r²SCAN+rVV10 gives Ce₃SbSe₂ (P3̄m1) an E_hull of 8 meV/atom, a crystal binding energy relative to isolated atoms of 5.41 eV/atom, a N(EF) of 0.64 per eV per atom, a γ_bare of 9.06 mJ/(mol K²), a theoretical density of 6.63 g/cm^3 and a formation energy with SOC of -1.869 eV/atom.
r²SCAN+U+rVV10 gives Cs2NaNiCl6 (P-3m1) an E_hull of 68 meV/atom, a N(EF) of 0.30 per eV per atom, a γ_bare of 7.0 mJ/(mol K²) and a theoretical density of 3.42 g/cm^3.
PET-OMAD-S (machine-learned potential) predicts that TiNbRu₆ (P4/mmm) has a lowest optical-branch frequency at the BZ center (negative for an imaginary mode) of 121.2 cm⁻¹, an average linear CTE at 300 K of 9.603 ×10⁻⁶ K⁻¹, a Grüneisen γ(300 K) of 2.717, a Cp at 300 K of 193.68 J/(mol K) and an entropy at 298.15 K of 265.20 J/(mol K).
PET-MAD, harmonic, at constant volume, on a structure that the potential relaxed and DFT didn't predicts that YScZrO₅ (P31m) has a harmonic heat capacity at 298 K by a learned potential of 154.4 J/(mol K).